Simulation summary

With HSE06 + spin-orbit coupling, we obtain for n-type carriers in SrF$_4$ [C2/m, monoclinic] (remark: The electrons are so heavy that they may hop rather than move in bands, which the calculation assumes) a Seebeck coefficient S at T = 300 K and doping concentration 1e+18 cm⁻³ of -895 μV/K, a Seebeck coefficient S at T = 300 K and doping concentration 1e+19 cm⁻³ of -696 μV/K, a Seebeck coefficient S at T = 300 K and doping concentration 1e+20 cm⁻³ of -498 μV/K and a Seebeck coefficient S at T = 300 K and doping concentration 1e+21 cm⁻³ of -298 μV/K. Calculations on Ca$_2$Pt$_4$AgSb$_3$ [P$\bar{4}$m2, tetragonal] with r2SCAN meta-GGA yield a calculated band gap including spin-orbit coupling of 0.00 eV. With MACE-MPA-0 (machine-learned potential), we obtain for Ni$_4$MgSb [C2/m, monoclinic] (remark: doubtful) a shear modulus (VRH average) of 30.30 GPa, a Hill-averaged Young's modulus of 84.37 GPa, a ν (Hill average) of 0.392, a longitudinal wave speed c$_L$ in a polycrystal of 4.646 km/s, a S-wave velocity of the polycrystalline material of 1.957 km/s and a Debye temperature from elastic wave velocities of 277.9 K. With r2SCAN meta-GGA, we obtain for BeZn2Se2Te [P3m1] an electron effective mass m* of 0.16 m₀. Calculations on CrNi2Te4 [C2/m] with DFT (PBEsol) yield a density ρ of 8.004 g/cm3, an avg. NN distance r$_{NN}$ of 2.574 angstrom, a lattice parameter along the a axis of 12.62 angstrom, a b-axis lattice constant of 3.878 angstrom, a lattice parameter c of 6.677 angstrom and an angle β between the conventional lattice vectors a and c of 120.3 deg. With HSE06 hybrid DFT, we obtain for a random substitutional alloy of Cr$_{0.125}$Pb$_{0.875}$S [Fm$\bar{3}$m, cubic] a calculated band gap E$_g$ of 0.70 eV. Calculations on EuSc2Te4 [P2/m] with r2SCAN+rVV10 yield a centroid of the occupied Te 5s PDOS (E$_F$ = 0) of -11.31 eV, a number of electrons in occupied 5p states per Te atom of 4.6 and a centroid of the occupied Te 5p PDOS (E$_F$ = 0) of -2.91 eV. Calculations on K2UZr2Se6 [C2/m] with r2SCAN+rVV10 yield an unsigned on-site spin magnetic moment (U, w/ SOC) of 2.26 μ_B and an unsigned on-site spin magnetic moment (Zr, w/ SOC) of 0.28 μ_B. Calculations on N on O's site next to N on O's site in monoclinic ZrO2 [P21/c] with HSE06 hybrid DFT yield a charge-state transition level (4+/3+) referenced to the VBM of 1.56 eV, a charge-state transition level (4+/3+) under the CBM of 3.65 eV, a charge-state transition level (3+/2+) referenced to the VBM of 2.28 eV, a charge-state transition level (3+/2+) under the CBM of 2.93 eV, a charge-state transition level (2+/1+) referenced to the VBM of 2.58 eV and a charge-state transition level (2+/1+) under the CBM of 2.62 eV. With r2SCAN meta-GGA, we obtain for BaGa2(P2O7)2 [P-1] a mean atoms-in-molecules (AIM) basin volume for Ba of 24.8 Å3, a mean atoms-in-molecules (AIM) basin volume for Ga of 6.7 Å3, a mean atoms-in-molecules (AIM) basin volume for P of 2.8 Å3 and a mean atoms-in-molecules (AIM) basin volume for O of 15.0 Å3. Calculations on inverse Heusler Mn2RhGa [F-43m] with r2SCAN + spin-orbit coupling yield a μ$_{orb}$ of Rh (spins ∥ a) of 0.004 μ_B. With r2SCAN+rVV10, we obtain for Ba$_6$Pb$_2$NF [Fm$\bar{3}$m, cubic] a Ba 5d PDOS at E$_F$ (states/eV/Ba atom) of 0.030, a Pb 6s PDOS at E$_F$ (states/eV/Pb atom) of 0.00, a Pb 6p PDOS at E$_F$ (states/eV/Pb atom) of 0.008, a N 2p PDOS at E$_F$ (states/eV/N atom) of 0.00 and a F 2p PDOS at E$_F$ (states/eV/F atom) of 0.00. With r2SCAN meta-GGA, we obtain for TlLa(CO$_3$)$_2$ [C2/c, monoclinic] a d$_{NN}$(C–O) of 1.27 angstrom, a d$_{NN}$(La–O) of 2.42 angstrom and a d$_{NN}$(Tl–O) of 2.87 angstrom. Calculations on Zn$_2$Ga$_2$Sn [I4/mmm, tetragonal] with r2SCAN meta-GGA yield a main component V$_{zz}$ of the EFG tensor at Ga of -4.55 ×10²¹ V/m², a gallium electric field gradient (EFG) asymmetry parameter of 0.00, an absolute value of eQV_zz/h at the gallium nucleus of 18.8 MHz, a max. NQR freq. (Ga) of 9.41 MHz, a main component V$_{zz}$ of the EFG tensor at Sn of 4.53 ×10²¹ V/m² and a tin electric field gradient (EFG) asymmetry parameter of 0.00. Calculations on α-sodium manganese dioxide with r2SCAN+U yield a spacing between the uppermost valence band and the next one of like spin of 0.72 eV. Calculations on PdAgZn$_3$ [P2$_1$/m, monoclinic] with r2SCAN meta-GGA yield a main component V$_{zz}$ of the EFG tensor at Pd of -1.79 ×10²¹ V/m², a palladium electric field gradient (EFG) asymmetry parameter of 0.27, an absolute value of eQV_zz/h at the palladium nucleus of 28.5 MHz, a max. NQR freq. (Pd) of 8.43 MHz, a main component V$_{zz}$ of the EFG tensor at Ag of -2.32 ×10²¹ V/m² and a silver electric field gradient (EFG) asymmetry parameter of 0.49. With r2SCAN meta-GGA, we obtain for CsLi2(OH)3 [P21/m] an average on-site harmonic force constant for cesium of 47 N/m, an average on-site harmonic force constant for lithium of 80 N/m, an average on-site harmonic force constant for oxygen of 334 N/m and an average on-site harmonic force constant for hydrogen of 282 N/m. With HSE06 + spin-orbit coupling, we obtain for valence-band holes in RuPS [P2$_1$/c, monoclinic] a Seebeck coefficient S at T = 900 K and doping concentration 1e+18 cm⁻³ of 700 μV/K, a Seebeck coefficient S at T = 900 K and doping concentration 1e+19 cm⁻³ of 526 μV/K, a Seebeck coefficient S at T = 900 K and doping concentration 1e+20 cm⁻³ of 332 μV/K and a Seebeck coefficient S at T = 900 K and doping concentration 1e+21 cm⁻³ of 164 μV/K. With r2SCAN+D3(BJ), we obtain for 2H-SnS2 [P-3m1] (+1.2% shear strain between [0001] and [11-20]) a ΔE vs. the undeformed cell of 0.102 meV per atom and a shear component of the stress tensor of 0.114 GPa. With r2SCAN meta-GGA, we obtain for Au$_{13}$Ga$_5$ [Pm, monoclinic] an Au 5d PDOS at E$_F$ (states/eV/Au atom) of 0.076, a Ga 4s PDOS at E$_F$ (states/eV/Ga atom) of 0.10 and a Ga 4p PDOS at E$_F$ (states/eV/Ga atom) of 0.27. Calculations on electron self-trapping in SrCuSbOSe$_2$ [P2$_1$/m, monoclinic] with r2SCAN meta-GGA (remark: no self-trapped carrier was found) yield a stabilisation energy of the self-trapped state of 0.00 eV. Calculations on the (010) facet of Sn$_4$TeSe$_3$ [Pmn2$_1$, orthorhombic] with r2SCAN+rVV10 yield a depth of the conduction band minimum below the vacuum level in semilocal DFT of 3.82 eV and a surface semi-local DFT ionization potential (IP) of 4.17 eV. With HSE06 hybrid DFT, we obtain for KTlFe$_2$Cl$_8$ [C2/m, monoclinic] a calculated band gap E$_g$ of 3.31 eV. Calculations on Li8SbS6 [R-3] with r2SCAN shifted to the HSE06 gap yield a n$_∞$ of 2.57, a high-frequency dielectric constant of 6.59, an index of refraction at 589 nm of 2.54, a static electronic birefringence of 0.081, a Δn(589 nm) of 0.082 and an E$_{onset}$ (direct absorption, α = 1/μm) of 0.72 eV. With HSE06 hybrid DFT, we obtain for Sr$_3$RuO$_5$ [C2/c, monoclinic] a largest atomic magnetic moment of 1.21 μ_B and a J$_s$ of 0.00 T. With r2SCAN with HSE06 band edges, we obtain for Ti on Ta's site in CsBa2Ta3O10 [P4/mmm] (site 1d at 0.5 0.5 0.5) (remark: further charges may be stable) a charge-state transition level (0/1-) referenced to the VBM of 0.97 eV and a charge-state transition level (0/1-) under the CBM of 2.41 eV. With r2SCAN meta-GGA, we obtain for TiCoAl2 [Cmcm] an ε′(633 nm) of 0.84 and an absorptive part ε$_2$ of the complex permittivity for 633 nm light of 19. With r2SCAN meta-GGA, we obtain for Na$_3$Cr$_3$TaSe$_8$ [R$\bar{3}$m, rhombohedral] a formation energy of -1.03 eV atom⁻¹. With HSE06 + spin-orbit coupling, we obtain for CuGaSeS [I212121] an intrinsic carrier density at 900 K of 6.5e+14 cm^-3. With r2SCAN meta-GGA, we obtain for RaBOF$_3$ [P2$_1$/c, monoclinic] an avg. Bader charge (Ra) of 1.78 e, an avg. Bader charge (B) of 2.48 e, an avg. Bader charge (O) of -1.64 e and an avg. Bader charge (F) of -0.87 e. Calculations on SrMgIn$_2$O$_5$ [Pnma, orthorhombic] with r2SCAN meta-GGA yield a formation energy of -2.24 eV atom⁻¹. With HSE06 hybrid DFT, we obtain for YN2 [Fm-3m] an atomic volume of 13.8 Å3/atom.